Computed values

Q: What does r2SCAN+rVV10 give for rhombohedral Bi3SbSe6 (R3m, #160)?
A: The volume of the conventional unit cell (hexagonal axes) is 858.9 Å³, the number of formula units Z is 3 and the volume per atom is 28.63 Å³.

Task: estimate the r2SCAN+rVV10 result for Cs3La2CeTe6 (C2/m).
Answer: volume of the conventional unit cell 1023 Å³, number of atoms in the cell 24 and volume per atom 42.61 Å³

Q: What does r2SCAN give for triclinic In2SiS5 (P1, #1)?
A: The volume of the conventional unit cell (8 atoms) is 221.7 Å³ and the volume per atom is 27.71 Å³.

Task: estimate the SevenNet-0 (machine-learned potential) result for TiNbGa2As2 (P4mm).
Answer: volume of the conventional unit cell (6 atoms) 101.7 Å³ and volume per atom 16.96 Å³

Q: What does PET-OMat-S (machine-learned potential) give for tetragonal PbCo2Mn4Si (P-4m2, #115) (remark: doubtful: it relaxed to a cell whose proportions differ from the given one's by over 8%)?
A: The volume of the conventional unit cell (8 atoms) is 102.0 Å³.

Task: estimate the r2SCAN result for trigonal Al2Ga4O9 (P-3c1, #165).
Answer: volume of the conventional unit cell (30 atoms) 277.8 Å³

Q: What does PBEsol give for tetragonal Pt2SSe (P-4m2, #115)?
A: The volume of the conventional unit cell is 79.00 Å³ and the number of formula units Z is 1.

Task: estimate the PET-OMat-S (machine-learned potential) result for tetragonal Al2Co (I4/mmm, #139).
Answer: volume of the conventional unit cell (6 atoms) 77.67 Å³